Computed values

| Formula | Symmetry | Theory | Result |
|---|---|---|---|
| InAl2AsP2 | Cmc21 | HSEsol | volume of the unit cell (24 atoms) 537.8 Å³ |
| ordered Ga$_{0.5}$Al$_{0.5}$N | P$\bar{4}$m2 | PET-OMat-S (machine-learned potential) | volume of the conventional unit cell (8 atoms) 89.54 Å³ |
| NiSbS$_{3}$ | C2/m | r²SCAN+rVV10 | cell volume 399.4 Å³; number of atoms in the cell 20 |
| KFeH$_{4}$P$_{4}$O$_{14}$ | P$\bar{1}$ | r²SCAN+U+rVV10 | unit cell volume 269.0 Å³; number of atoms in the cell 24 |
| CuAl$_{2}$Si | P6$_{3}$/mmc | PBEsol | unit cell volume 121.4 Å³; number of atoms in the cell 8 |
| stannite Cu$_{2}$CdSnSe$_{4}$ | I$\bar{4}$2m | rVV10 | unit cell volume 413.4 Å³; number of atoms in the cell 16 |
| CuZn$_{2}$Ga | P4/mmm | PET-MAD-S 1.6 (machine-learned potential) | cell volume (4 atoms) 56.75 Å³; volume per atom 14.19 Å³ |
| Na$_{3}$Bi$_{2}$ScO$_{6}$ | C2/m | r2SCAN | volume of the unit cell 333.8 Å³; number of formula units Z 2 |
| Au$_{4}$InPd$_{7}$ | P$\bar{4}$3m | SevenNet-0 (machine-learned potential) | conventional cell volume 241.9 Å³; number of formula units Z 1 |
| In$_{2}$WO$_{4}$ | I$\bar{4}$2d | PBE | conventional cell volume (Z = 4) 646.2 Å³ |
| CsFeF$_{6}$ | R$\bar{3}$m | LDA | unit cell volume (hexagonal axes) 361.6 Å³; number of formula units Z 3 |
| K$_{2}$LiCoF$_{6}$ | Fm$\bar{3}$m | r²SCAN+U | unit cell volume 501.6 Å³; number of atoms in the cell 40 |
| 2H-TaTe$_{2}$ | - | r²SCAN+rVV10 | unit cell volume 165.6 Å³; number of atoms in the cell 6; volume per atom 27.60 Å³ |
| HfTiN | Cmmm | PBEsol | volume of the unit cell (12 atoms) 162.5 Å³ |
| EuSnI4 | C2/m | r²SCAN+rVV10 | unit cell volume 505.6 Å³; number of formula units Z 2; volume per atom 42.13 Å³ |
| CdMnTe2 | P-3m1 | LDA | conventional cell volume 99.46 Å³; number of atoms in the cell 4 |
| PdICl | P3m1 | r²SCAN+rVV10 | volume of the unit cell 257.2 Å³; number of atoms in the cell 9 |
| ordered Hf$_{0.25}$Ti$_{0.75}$Si | Pmc2$_{1}$ | r2SCAN | volume of the unit cell (16 atoms) 245.6 Å³ |
| V$_{3}$CoNi$_{3}$Si$_{5}$ | R3m | MACE-MPA-0 (machine-learned potential) | conventional cell volume (hexagonal axes, Z = 3) 486.8 Å³ |
| CsCl-type TiZn | - | WC | unit cell volume (Z = 1) 29.54 Å³ |
| Cs2MgI4 | I4/mmm | HSE06 | cell volume V (14 atoms) 660.0 Å³ |
| Cs$_{3}$Br$_{2}$Cl | Cmcm | r2SCAN | conventional cell volume 1122 Å³; number of atoms in the cell 24; volume per atom 46.74 Å³ |
| Na$_{4}$Pt$_{3}$O$_{8}$ | R$\bar{3}$m | r2SCAN | unit cell volume (hexagonal axes, 45 atoms) 567.0 Å³ |
| Cu$_{2}$InAlSe$_{4}$ | I$\bar{4}$ | PBEsol | unit cell volume (16 atoms) 363.0 Å³ |
| Nd3Ga3Ge2O10S3 | P-62c | BLYP | unit-cell volume (42 atoms) 691.3 Å³ |
| CsCr$_{2}$F$_{5}$ | C2/m | r²SCAN+U | unit cell volume 543.0 Å³; number of formula units Z 4 |
| MgNb$_{3}$O$_{8}$ | Cm | r2SCAN | conventional cell volume 319.7 Å³; number of formula units Z 2 |
| monoclinic Sr$_{2}$SiO$_{4}$ | - | r2SCAN | unit cell volume (Z = 4) 391.4 Å³ |
| SrNi$_{3}$O$_{4}$ | Pm$\bar{3}$n | rigid-ion Morse (force field) | cell volume 198.4 Å³; number of formula units Z 2; volume per atom 12.40 Å³ |
| In$_{4}$GeS$_{3}$ | Pmmn | r²SCAN+rVV10 | conventional cell volume (Z = 2) 406.3 Å³ |
| CsMg$_{3}$GeSb | P4/nmm | HSE06 | volume of the conventional unit cell 346.4 Å³; number of atoms in the cell 12 |
| AgZnInS$_{3}$ | Cm | SevenNet-0+D3(BJ) (machine-learned potential) | volume of the conventional unit cell (12 atoms) 270.8 Å³ |